Calculated properties

Q: What does r2SCAN give for NiIr4ZnGa2 (space group P4/mmm, no. 123)?
A: The cell volume per atom is 13.4 Å^3/atom.